Computed values

| formula | symmetry | theory | result |
|---|---|---|---|
| YTi2InC | P4/mmm | PBEsol | unit cell volume 86.97 Å³; number of formula units Z 1; volume per atom 17.39 Å³ |
| bismuth aluminum oxide BiAlO3 | R3m, #160 | MACE-MPA-0+D3(BJ) (machine-learned potential) | volume of the conventional unit cell (hexagonal axes) 393.1 Å³; number of atoms in the cell 30 |
| WO3 | Cmcm | PBE | unit-cell volume 230.1 Å³; number of formula units Z 4 |
| C3Si | P3m1 | PBEsol | unit-cell volume (8 atoms) 64.42 Å³ |
| rock-salt NaCl | Fm-3m | PBEsol | unit cell volume 176.4 Å³; number of formula units Z 4 |
| thallium selenide Tl2Se | P-3m1, #164 | HSE06 | volume of the unit cell 104.7 Å³; number of formula units Z 1; volume per atom 34.88 Å³ |
| magnesium zirconium titanium oxide Mg2ZrTiO6 | P4/mmm, #123 | MACE-MPA-0 (machine-learned potential) | unit cell volume 129.4 Å³; number of atoms in the cell 10 |
| niobium tantalum nitride Nb3TaN4 | P-6m2, #187 | r2SCAN | unit-cell volume 85.12 Å³; number of atoms in the cell 8; volume per atom 10.64 Å³ |
| Pb2GeSiO8 | Pmmm | PET-OMAD-S (machine-learned potential) | volume of the conventional unit cell 138.8 Å³; number of formula units Z 1; volume per atom 11.57 Å³ |
| Mn2As5P3 | P1, #1 | MS0 | volume of the conventional unit cell 166.4 Å³; number of atoms in the cell 10 |
| lithium silver chloride LiAgCl2 | Pmn2_1, #31 | PBE | unit cell volume 192.5 Å³; number of atoms in the cell 8 |
| intermetallic HfRhPdCu | Pmmm, #47 | r²SCAN+D3(BJ)-ATM | unit cell volume (4 atoms) 58.97 Å³ |